Computed values

compound	symmetry	functional	net magnetic moment [μB/formula unit]
Mg11PbTe12	P3m1	r2SCAN	0.00